Calculated properties

Compound  Symmetry  Case  Method  Remark  Result  experimental value
As2SeS2  P21/c  at 300 K  r2SCAN+rVV10  -  κL along a 0.84 W/mK; κ_lat (b axis) 1.3 W/mK; lattice thermal conductivity along [001] 2.3 W/mK  -
CuCo2P2O8  P-1  at a temperature of 300 K  r2SCAN+U  -  κL along a 11 W/mK; κ_lat (b axis) 9.8 W/mK; lattice thermal conductivity along [001] 8.3 W/mK  -
Zr3O3N2  Cmc2_1  at a temperature of 600 K  r2SCAN  -  lattice thermal conductivity 4.8 W/mK; phonon thermal conductivity of the isotopically pure crystal 4.8 W/mK; κL at 100 nm grain size 3.7 W/mK; lattice thermal diffusivity (D_lat) 1.8 mm²/s; isochoric heat capacity Cv 2.66 MJ/(m³ K); heat-capacity-weighted mean anharmonic linewidth relative to frequency (%) 4.3  -
BaLi2SiS4  I-42m  at a temperature of 600 K  r2SCAN  -  lattice thermal conductivity 1.6 W/mK; phonon thermal conductivity of the isotopically pure crystal 1.6 W/mK; κL at 100 nm grain size 1.3 W/mK; lattice thermal diffusivity (D_lat) 0.88 mm²/s; isochoric heat capacity Cv 1.81 MJ/(m³ K); heat-capacity-weighted mean anharmonic linewidth relative to frequency (%) 6.7  -
BiSbTe2S  R3m  at a temperature of 300 K  r2SCAN+rVV10  -  κL along a 1.9 W/mK; κ_lat (b axis) 1.9 W/mK; lattice thermal conductivity along [001] 0.52 W/mK  -
half-Heusler SnPdHf  F-43m  at a temperature of 600 K  r2SCAN  -  lattice thermal conductivity 7.4 W/mK; phonon thermal conductivity of the isotopically pure crystal 7.6 W/mK; κL at 100 nm grain size 4.9 W/mK; lattice thermal diffusivity (D_lat) 3.8 mm²/s; isochoric heat capacity Cv 1.95 MJ/(m³ K); heat-capacity-weighted mean anharmonic linewidth relative to frequency (%) 1.3  -
AgBaN  C2/m  at a temperature of 300 K  r2SCAN+rVV10  metallic, and in good metals electrons carry most of the heat; the lattice part leaves out scattering by electrons, so may be too high  lattice thermal conductivity 1.2 W/mK; phonon thermal conductivity of the isotopically pure crystal 1.2 W/mK; κL at 100 nm grain size 0.96 W/mK; lattice thermal diffusivity (D_lat) 0.76 mm²/s; isochoric heat capacity Cv 1.60 MJ/(m³ K); heat-capacity-weighted mean anharmonic linewidth relative to frequency (%) 4.5  -
Sr7H12Br2  P-6  at 300 K  r2SCAN  -  κL along a 3.3 W/mK; κ_lat (b axis) 3.3 W/mK; lattice thermal conductivity along [001] 6.0 W/mK  -
Li2ZrF6  P-31m  at 300 K  r2SCAN  -  lattice thermal conductivity 3.6 W/mK; phonon thermal conductivity of the isotopically pure crystal 3.6 W/mK; κL at 100 nm grain size 3.1 W/mK; lattice thermal diffusivity (D_lat) 1.1 mm²/s; isochoric heat capacity Cv 3.14 MJ/(m³ K); heat-capacity-weighted mean anharmonic linewidth relative to frequency (%) 4.9  -
cadmium sulfide  R3m  at a temperature of 300 K  r2SCAN+rVV10  -  κL along a 8.9 W/mK; κ_lat (b axis) 8.9 W/mK; lattice thermal conductivity along [001] 9.0 W/mK  CdS (P63mc): thermal conductivity = 20 W/(m K) (along c, 300 K); CdS (greenockite, P63mc): thermal conductivity = 14 W/(m K) (in the basal plane)
Nb2ZrZnO8  P2  at a temperature of 600 K  r2SCAN  -  κL along a 2.2 W/mK; κ_lat (b axis) 1.5 W/mK; lattice thermal conductivity along [001] 2.7 W/mK  -
CaMgSn  P-62m  at 300 K  r2SCAN  -  κL along a 3.2 W/mK; κ_lat (b axis) 3.2 W/mK; lattice thermal conductivity along [001] 3.8 W/mK  -